Computed values

Task: estimate the DFT-r2SCAN result for the F$_{\mathrm{i}}$ defect in Fe$_{21}$Al$_2$B$_6$ in Fm$\bar{3}$m.
Answer: interstitial fluorine binding energy 1.02 eV, ΔV on adding one F atom 11.6 Å3 and net spin moment change of the simulation cell after inserting one fluorine atom 2.23 μB

Q: What does DFT-r2SCAN give for interstitial F in Hf5N4 in R-3m?
A: The interstitial fluorine binding energy is 2.94 eV, the ΔV on adding one F atom is 9.2 Å3 and the net spin moment change of the simulation cell after inserting one fluorine atom is 0.00 μB.

Task: estimate the DFT-r2SCAN result for the F$_{\mathrm{i}}$ defect in ordered Sc$_{1.5}$In$_{0.5}$N in P6$_3$/mmc.
Answer: interstitial fluorine binding energy 3.77 eV, ΔV on adding one F atom 10.1 Å3 and net spin moment change of the simulation cell after inserting one fluorine atom 0.00 μB